Task: estimate the r²SCAN+rVV10 result for TmAgS2 in Pmma, No. 51.
Answer: volume of the unit cell 190.8 Å³ and number of atoms in the cell 8